Sr2NiF6 in P42/mnm by hybrid DFT (HSE06) → largest magnitude of the magnetisation integrated over one Ni-centred atomic sphere 1.77 μ_B
tetragonal Mg2SiTe4(121) surface in I-4 by DFT (r2SCAN) → surface energy 0.41 J/m²
monoclinic Bi7SnCu4Ni2 in Pm by DFT (r2SCAN) → heat of formation 0.14 eV atom⁻¹
orthorhombic PuHgKS3 in Cmcm by r²SCAN+rVV10 → d_NN(Hg–S) 2.46 Å, d_NN(Pu–S) 2.82 Å, d_NN(K–S) 3.18 Å
tetragonal RhGaCuO4 in P4_122 by DFT (r2SCAN) (remark: may be too low, without LO-TO splitting) → max. phonon frequency 624 1/cm
tetragonal ZnBa2N2 in I4/mmm by DFT (r2SCAN) → specific heat capacity at constant volume c_V (T = 298 K) 0.301 J/(g K)
orthorhombic BiCa3O3Cl3 in Pnma by DFT (r2SCAN) → m*_h,∥c 6.7 mₑ, m*_h,b 7.2 mₑ, m_h* (∥ a) 8.4 mₑ
monoclinic CrNaP2S6 in P2_1/c by a test of r²SCAN's magnetic order (no splitting calculated) → mean AM spin splitting at the HSE06 level 0.000 eV